Calculated properties

Calculations on Y12Co6Cu (space group Im-3) with r2SCAN yield a total magnetic moment per formula unit of 2.55 μB.

With PBE+U, we obtain for VKO3 (space group Pbcm) a magnetic moment per formula unit of 0.00 μB.

Calculations on Tl2Hg3Te4 (space group C2/c) with r²SCAN+rVV10 yield a magnetic moment of 0.00 μB per formula unit.

With r²SCAN0, we obtain for AlLi3F6 (space group P2_1/c) a total spin moment of 0.00 μB per formula unit.

Calculations on WO3 (space group Cc) with HSE06 yield a magnetic moment per formula unit of 0.00 μB.

Calculations on Sr2EuRuO6 (space group P21/c) with r2SCAN yield a magnetic moment of 0.00 μB per formula unit.

Calculations on BiThAs (space group P4/nmm) with r²SCAN+rVV10 yield a magnetic moment of 0.00 μB/formula unit.

With r²SCAN+rVV10, we obtain for BiScCa (space group I4/mmm) a magnetic moment per formula unit of 0.8 μB.